{"formula": "CuP4N7", "sg": "Pmn21", "xc": "r2SCAN", "atomic volume [Å^3/atom]": 12}